Simulation summary

- monoclinic Ag3SCl in P21: HSE06 calculated minimum direct energy gap 1.64 eV, bandgap calculated with spin–orbit coupling (SOC) 1.34 eV